Compound & Symmetry & Functional & Theoretical VBM–CBM gap [eV] \\
\hline
RbPuVCl6 & P-31c & HSE06 & 2.82 \\